DFT results

compound  space group  system  functional  remark  result
Y2CoIr  Fm-3m  -  r²SCAN  -  imaginary part of the interband dielectric function at 0.5 eV 32; imaginary part of the interband dielectric function at 0.75 eV 31; imaginary part of the interband dielectric function at 1 eV 28; imaginary part of the interband dielectric function at 1.25 eV 21; imaginary part of the interband dielectric function at 1.5 eV 18; imaginary part of the interband dielectric function at 2 eV 23
CoAg  P2₁/m  -  r²SCAN  -  lowest zone-centre optic mode frequency (negative when imaginary) 80.62 cm^-1
InSb₂S₄Cl(20-1) surface  C2/m  terminated by Cl (out of Sb₂Cl), with In beneath, from the bulk band edges  r2SCAN+rVV10  -  surface electron affinity (EA) 4.8 eV
CsAlTe2  C2/c  Se substituting for Te, 1 in 24  r2SCAN+D3(BJ)  doubtful: it includes the strain energy of another functional's geometry  ΔE_sub -0.7 eV
La₃RhAl  C2/m  -  r²SCAN  -  avg. Bader vol. (La) 27.4 Å^3; avg. Bader vol. (Rh) 28.4 Å^3; avg. Bader vol. (Al) 33.7 Å^3
RbK₂CrF₆  P2₁/c  -  r2SCAN+U  -  effective mass of electrons 17.00 m0
Ni₈Al₂As  Immm  -  r²SCAN  -  Ni 3d partial density of states at the Fermi level per eV per Ni atom 0.60; Al 3p partial density of states at the Fermi level per eV per Al atom 0.28; As 4s partial density of states at the Fermi level per eV per As atom 0.028; As 4p partial density of states at the Fermi level per eV per As atom 0.29
Mo2GaC  R3m  -  r²SCAN  metallic, and in good metals electrons carry most of the heat  κ_e (Wiedemann–Franz, 300 K) 39 W/(m·K); B/G 1.77; longitudinal wave speed c_L 6.53 km s⁻¹; transverse sound velocity 3.70 km s⁻¹; mean sound velocity v_m 4.12 km s⁻¹; Debye temperature 520 K; lower limit of lattice thermal conductivity 1.4 W/(m·K)
NaGeSbO₅  C2/c  Ga substitutional on Ge, 1 of 6 replaced  r2SCAN+D3(BJ)  -  computed maximum gap around the Fermi energy 2.876 eV; computed energy gap between occupied and unoccupied states 0.092 eV
TiFe₇  Pmmm  -  r²SCAN  -  mass density 7.52 g/cm^3; signed distance to the hull of all other phases (positive above) 31 meV/atom; cohesive energy 4.72 eV atom⁻¹; DOS at the Fermi level 0.78 per eV per atom
Hf₃SSe₃Te₂  Cm  -  rev-vdW-DF2  -  mass density 7.424 g/cm^3; avg. NN distance r_NN 2.668 Å; lattice parameter a 14.28 Å; cell length b 3.773 Å; c 9.233 Å; β (conventional cell) 107.7 degrees
NaAgMnTe₂  Cm  pressure: 0.5 GPa  HSE06  -  max. atomic spin moment m_s 4.458 μ_B
BiPtTe  P213  -  r2SCAN+rVV10  -  N(E_F) with SOC 0.49 per eV per atom
Fe2CuCo2NiCdGa  Pmm2  1 + 1 superlattice  rev-vdW-DF2  -  computed bandgap 0.0 eV
mercury selenide(100) surface  Pmn2₁  slab thickness = 15.8 Å  HSE06  -  avg. NN distance r_NN 2.571 Å; film thickness (nucleus to nucleus) 16.00 Å; minimum atomic pair distance r_min 2.562 Å
Cs₂LiHg₃F₁₂  R-3  -  r²SCAN  -  hole effective mass m_h* in the (001) plane 25 m0